Computed values

1. Mn3CuPtNi7 (space group Pmmm): PET-OMat-S (machine-learned potential) unit cell volume 142.0 Å³, number of atoms in the cell 12, volume per atom 11.83 Å³
2. Ca2Pb2MgSnTe6 (space group C2/m): r2SCAN+rVV10 unit cell volume 769.9 Å³, number of atoms in the cell 24, volume per atom 32.08 Å³
3. Sr2TeCl2 (space group P-3m1): r2SCAN+rVV10 conventional cell volume 158.1 Å³, number of atoms in the cell 5
4. Hf8Pd (space group I4/mmm): r2SCAN+SOC unit cell volume (18 atoms) 382.0 Å³, volume per atom 21.22 Å³
5. CsNi2Te3 (space group P-3m1): r2SCAN+rVV10 cell volume (12 atoms) 364.2 Å³, volume per atom 30.35 Å³
6. Mg5V4O9 (space group P-31m): r²SCAN cell volume V 343.8 Å³, number of atoms in the cell 36
7. Be2AsN3 (space group Cmc21): PET-OMat-S (machine-learned potential) unit cell volume (Z = 4) 211.5 Å³
8. CaY2Cu3Si3 (space group Amm2): r²SCAN cell volume (Z = 2) 343.8 Å³
9. Si4As7N (space group R3): GGA-PBEsol unit cell volume (hexagonal axes, 36 atoms) 602.5 Å³
10. CoFe (space group P2/c): LDA unit-cell volume 83.40 Å³, number of atoms in the cell 8
11. MnTi3S8 (space group R-3m): r2SCAN+rVV10 unit cell volume (hexagonal axes) 703.4 Å³, number of formula units Z 3, volume per atom 19.54 Å³
12. SrAgBi (space group F-43m): AM05 unit cell volume 360.0 Å³, number of atoms in the cell 12
13. MgZn3STeSe2 (space group Pmm2): PET-OMAD-S (machine-learned potential) cell volume 189.5 Å³, number of formula units Z 1
14. hexagonal dilithium peroxide: GGA-PBE volume of the unit cell 66.48 Å³, number of atoms in the cell 8
15. PtAgCu2 (space group I-4m2): r²SCAN unit-cell volume (8 atoms) 111.7 Å³
16. CsTmO2 (space group P63/mmc): r²SCAN volume of the conventional unit cell (Z = 2) 142.1 Å³
17. RbLiZnS2 (space group I-4m2): r²SCAN unit cell volume (Z = 2) 215.8 Å³
18. Cs4Na3CaSbTe3 (space group C2/m): r2SCAN+rVV10 volume of the unit cell 1937 Å³, number of atoms in the cell 48, volume per atom 40.36 Å³
19. ScNiP (space group Pnma): r²SCAN unit cell volume (12 atoms) 166.0 Å³, volume per atom 13.83 Å³
20. AgCuAu3Sn3 (space group P3m1): PET-OMat-S (machine-learned potential) volume of the conventional unit cell (Z = 1) 175.7 Å³
21. LiYAuTl (space group F-43m): SCAN conventional cell volume 315.5 Å³, number of formula units Z 4
22. Ca3Bi6Te2Cl8 (space group C2/m): r2SCAN+rVV10 cell volume 1196 Å³, number of atoms in the cell 38
23. La4Ni2Pd5 (space group P2/m): r²SCAN volume of the unit cell (Z = 1) 236.6 Å³
24. MnNi4Ge6 (space group I-42m): SevenNet-l3i5 (machine-learned potential) volume of the unit cell 336.3 Å³, number of atoms in the cell 22
25. pyrite-type MgSe2: HSEsol unit cell volume 263.3 Å³, number of formula units Z 4
26. ZrNbGa2Al2 (space group C2/m): r²SCAN cell volume 407.3 Å³, number of formula units Z 4
27. HgZnGaSb2 (space group P2/m): PBE+D3(BJ) unit cell volume 127.0 Å³, number of atoms in the cell 5
28. FeAl6Ge2 (space group P-62m): PET-OMat-S (machine-learned potential) unit-cell volume (9 atoms) 145.5 Å³
29. V2CGe (space group R3m): BLYP volume of the unit cell (hexagonal axes, 12 atoms) 149.2 Å³
30. Bi2Sn2Te5 (space group P-3m1): r²SCAN unit cell volume 312.1 Å³, number of atoms in the cell 9, volume per atom 34.68 Å³
31. Cr3Pt (space group P63/mmc): r²SCAN unit cell volume 100.3 Å³, number of formula units Z 2, volume per atom 12.54 Å³
32. Rh2TiSn (space group I4/mmm): HSE unit cell volume (Z = 2) 122.6 Å³, volume per atom 15.32 Å³